First-principles data

Formula	Space group	Theory	Site moments (Ti) [μB]
CsBe2TiF8	P-1, No. 2	r²SCAN+U	0.73